First-principles data

Formula & Symmetry & Method & Remark & Result \\
\hline
monoclinic CuSr$_2$P$_2$O$_8$ & C2/m & optB88-vdW & doubtful & volume of the unit cell (26 atoms) 373.5 Å³; volume per atom 14.37 Å³ \\
rhombohedral potassium thallium vanadium fluoride K$_2$TlV$_3$F$_{12}$ & R$\bar{3}$m & PBE+U & - & volume of the conventional unit cell (hexagonal axes) 932.6 Å³; number of formula units Z 3 \\
SrAg$_2$SiTe$_4$ & I222 & r²SCAN+D4 & - & volume of the unit cell (16 atoms) 485.8 Å³ \\
monoclinic AlAgSeTe & Cc & DFT (r2SCAN) & - & cell volume V (Z = 4) 441.0 Å³ \\
tetragonal Y$_5$Ni$_2$Bi intermetallic & I4/mcm & PET-OMat-S (machine-learned potential) & - & volume of the unit cell 804.9 Å³; number of atoms in the cell 32 \\
orthorhombic YNi$_4$Sn intermetallic & Cmmm & DFT (PBEsol) & - & unit cell volume (Z = 2) 177.0 Å³ \\
orthorhombic lithium copper selenide LiCuSe & Pca2$_1$ & DFT (r2SCAN) & - & volume of the unit cell (12 atoms) 208.6 Å³; volume per atom 17.38 Å³ \\
rhombohedral scandium titanium phosphide ScTiP$_2$ & R$\bar{3}$m & DFT (PBEsol) & - & cell volume V (hexagonal axes) 196.4 Å³; number of atoms in the cell 12 \\
cubic cobalt zinc nitride Co$_7$ZnN$_2$ & Fm$\bar{3}$m & DFT (r2SCAN) & - & unit cell volume (Z = 4) 409.2 Å³ \\
Ba4MgCd3 & Im-3m & hybrid DFT (HSE06) & - & cell volume (16 atoms) 639.2 Å³ \\
orthorhombic lanthanum indium oxide & Ibca & r²SCAN+rVV10 & - & volume of the unit cell 1248 Å³; number of atoms in the cell 80 \\
Rb2PbO3 & Cmcm & MACE-MPA-0 (machine-learned potential) & - & volume of the unit cell (Z = 4) 511.5 Å³ \\
tetragonal nickel magnesium arsenide Ni$_5$MgAs & P4/mmm & DFT (PBEsol) & - & unit cell volume (Z = 1) 85.64 Å³ \\
monoclinic diphosphorus triselenide & P2$_1$/m & DFT (PBEsol) & - & volume of the conventional unit cell (Z = 2) 216.0 Å³; volume per atom 21.60 Å³ \\
monoclinic SnSc$_2$Sm$_2$SiO & C2/m & DFT (r2SCAN) & - & cell volume (Z = 4) 601.7 Å³ \\
cubic Ba$_3$SbI$_3$ & Pm$\bar{3}$m & r²SCAN+rVV10 & - & unit-cell volume 339.8 Å³; number of atoms in the cell 7; volume per atom 48.54 Å³ \\